DFT results

r2SCAN+rVV10 predicts that rhombohedral Br4Cl3IRb8 in R-3m has a unit cell volume (hexagonal axes) of 1890 Å³ and a number of atoms in the cell of 48.

SevenNet-l3i5 (machine-learned potential) gives rhombohedral AuLaO2 in R-3m a unit cell volume (hexagonal axes, Z = 3) of 237.1 Å³ and a volume per atom of 19.76 Å³.

SevenNet-l3i5 (machine-learned potential) predicts that InAuO in P-42m has a conventional cell volume of 236.3 Å³, a number of formula units Z of 4 and a volume per atom of 19.69 Å³.

r²SCAN predicts that MoSnS4 in Cmmm has a cell volume V of 253.9 Å³ and a number of formula units Z of 2.

r²SCAN gives monoclinic Be2CaIr2 in C2/m a conventional cell volume of 146.9 Å³ and a number of formula units Z of 2.

PET-MAD-S 1.6 (machine-learned potential) gives Ti3AgS3 in P63/mmc a cell volume (14 atoms) of 275.1 Å³ and a volume per atom of 19.65 Å³.

MACE-MPA-0 (machine-learned potential) predicts that rutile O2Sn has a unit-cell volume (Z = 2) of 75.20 Å³.

r2SCAN+rVV10 gives CdIn2GeAs4 in I-4 a cell volume (16 atoms) of 424.6 Å³ and a volume per atom of 26.54 Å³.

r²SCAN gives Nb5Co9Ga3Ge2 in P-4 a volume of the conventional unit cell of 506.5 Å³, a number of formula units Z of 2 and a volume per atom of 13.33 Å³.

r²SCAN gives tetragonal AsPaTe in P4/nmm a volume of the conventional unit cell (6 atoms) of 155.0 Å³.

r2SCAN-L predicts that D022 VAl3 in I4/mmm has a volume of the conventional unit cell (Z = 2) of 114.6 Å³.

r²SCAN predicts that Ba2Pd3 in Cmcm has a unit-cell volume (20 atoms) of 555.4 Å³.

r²SCAN predicts that cubic GaHfScZn in F-43m has a unit cell volume of 288.3 Å³ and a number of atoms in the cell of 16.

optB86b-vdW predicts that tetragonal N3W2Zr in I4/mmm has a volume of the unit cell of 128.8 Å³ and a number of formula units Z of 2.

r²SCAN gives Mn5Fe3 in Cmmm a cell volume V of 202.6 Å³ and a number of formula units Z of 2.

HSE gives orthorhombic AuHfIrPt in Pmmm a unit cell volume (Z = 1) of 64.97 Å³ and a volume per atom of 16.24 Å³.

PBE+U gives trigonal Bi2Cs2Ni2O7 in P-3m1 a unit cell volume of 282.0 Å³ and a number of formula units Z of 1.

GGA-PBEsol gives trigonal Ag2IrY3 in P-3m1 a cell volume V (6 atoms) of 129.0 Å³.

optB88-vdW gives tetragonal Au2SiTe4Zn in I-4 a cell volume V (16 atoms) of 491.0 Å³.

vdW-DF-C09 gives monoclinic Au2GeS3 in Cc a unit cell volume (24 atoms) of 510.3 Å³ and a volume per atom of 21.26 Å³.

r²SCAN predicts that orthorhombic BCCo4Sc2Si2 in Amm2 has a unit cell volume (20 atoms) of 226.3 Å³.

PET-OMat-S (machine-learned potential) gives orthorhombic Cd2Pb3S3Se2 in Imm2 a conventional cell volume (20 atoms) of 515.9 Å³.

CAM-B3LYP+SOC gives hexagonal CsLuTe2 in P6_3/mmc a cell volume of 314.2 Å³, a number of atoms in the cell of 8 and a volume per atom of 39.28 Å³.

r²SCAN gives trigonal Hf2N3Ti in P-3m1 a unit cell volume of 65.64 Å³, a number of formula units Z of 1 and a volume per atom of 10.94 Å³.